Within r2SCAN, rhombohedral AgAsO3 [R-3, #148] is found to have a cell volume V (hexagonal axes, Z = 6) of 357.6 Å³.
Within PBEsol, tetragonal CoNiSi2 [P4/mmm, #123] is found to have a cell volume V (4 atoms) of 42.58 Å³ and a volume per atom of 10.64 Å³.
Within SevenNet-0+D3(BJ) (machine-learned potential), orthorhombic F4Zr [Ccce, #68] is found to have a cell volume V (Z = 4) of 246.1 Å³.
hexagonal Al3Ba2CaSi3 [P63/mcm, #193] was studied in r2SCAN, where its cell volume V equals 472.3 Å³, its number of atoms in the cell equals 18 and its volume per atom equals 26.24 Å³.
orthorhombic Au5Cu4Pd [Cmmm, #65] was studied in vdW-DF3-opt2, where its cell volume V equals 296.9 Å³, its number of formula units Z equals 2 and its volume per atom equals 14.85 Å³.
orthorhombic TlCO2H [Pnna, #52] was studied in r2SCAN, where its cell volume V (20 atoms) equals 311.7 Å³.
orthorhombic AsPZn2 [Pca21, #29] was studied in r2SCAN, where its cell volume V equals 292.3 Å³ and its number of formula units Z equals 4.
HfN [P63/mmc] was studied in SevenNet-0 (machine-learned potential), where its cell volume V (Z = 2) equals 46.79 Å³.
hexagonal FePV [P63/mmc, #194] was studied in LDA, where its cell volume V (6 atoms) equals 64.72 Å³.
BN [P-6m2] was studied in LDA, where its cell volume V equals 34.41 Å³ and its number of atoms in the cell equals 4.
Within LDA, Ti4Mg3 [P6/mmm] is found to have a cell volume V of 123.9 Å³ and a number of formula units Z of 1.
K2O [P42/mnm] was studied in r2SCAN, where its cell volume V equals 153.8 Å³ and its number of atoms in the cell equals 6.
tetragonal Al2NiSrZn [I4mm, #107] was studied in r2SCAN, where its cell volume V equals 192.2 Å³, its number of atoms in the cell equals 10 and its volume per atom equals 19.22 Å³.
Within PET-MAD-S 1.6 (machine-learned potential), orthorhombic PtSn3Sr [Fmm2, #42] is found to have a cell volume V of 526.4 Å³ and a number of atoms in the cell of 20.
rhombohedral F6KP [R-3, #148] was studied in HSE06, where its cell volume V (hexagonal axes, Z = 3) equals 336.5 Å³ and its volume per atom equals 14.02 Å³.
Within PBEsol, VNi2Al [Fm-3m] is found to have a cell volume V (Z = 4) of 188.3 Å³ and a volume per atom of 11.77 Å³.
rhombohedral PbSSrTe [R3m, #160] was studied in PBEsol, where its cell volume V (hexagonal axes, Z = 3) equals 364.6 Å³ and its volume per atom equals 30.38 Å³.
trigonal N2SiZn [P3m1, #156] was studied in revPBE, where its cell volume V equals 43.88 Å³ and its number of formula units Z equals 1.
Within PBEsol, tetragonal AlS4Ta [I41md, #109] is found to have a cell volume V (Z = 4) of 466.8 Å³.
trigonal ClCsO6Ti [P312, #149] was studied in r2SCAN+D3(BJ), where its cell volume V (9 atoms) equals 137.3 Å³.
tetragonal NaSiSn [P4/nmm, #129] was studied in LDA, where its cell volume V equals 152.3 Å³ and its number of formula units Z equals 2.
KInO2 [Pna21] was studied in HSE06, where its cell volume V (Z = 4) equals 302.9 Å³.
Within r2SCAN+rVV10, alpha-NiMoO4 [C2/m] is found to have a cell volume V (48 atoms) of 576.7 Å³.
Within PBE, cubic RuSi2 [Fm-3m, #225] is found to have a cell volume V (12 atoms) of 183.8 Å³ and a volume per atom of 15.32 Å³.
Within PBEsol, tetragonal BCuHgTe4Zn [I-4, #82] is found to have a cell volume V of 408.8 Å³ and a number of atoms in the cell of 16.
tetragonal CGe2Si [P-4m2, #115] was studied in r2SCAN, where its cell volume V equals 65.60 Å³, its number of atoms in the cell equals 4 and its volume per atom equals 16.40 Å³.
Within PBEsol, monoclinic BaPb2Se4Sr [P2/m, #10] is found to have a cell volume V of 244.5 Å³ and a number of formula units Z of 1.
trigonal Al2BP3 [P3m1, #156] was studied in rSCAN, where its cell volume V equals 105.4 Å³ and its number of formula units Z equals 1.
orthorhombic F2STh [Pmmn, #59] was studied in PBEsol, where its cell volume V (Z = 2) equals 126.6 Å³ and its volume per atom equals 15.82 Å³.
Within r2SCAN, Sr2MnRuO6 [P4/mmm] is found to have a cell volume V (10 atoms) of 117.6 Å³.
Within r2SCAN+rVV10, orthorhombic In3NaRb2Te6 [Fmmm, #69] is found to have a cell volume V of 3288 Å³ and a number of formula units Z of 8.
Within PET-OMAD-S (machine-learned potential), trigonal O6PbTa2 [P-31m, #162] is found to have a cell volume V of 129.4 Å³, a number of atoms in the cell of 9 and a volume per atom of 14.38 Å³.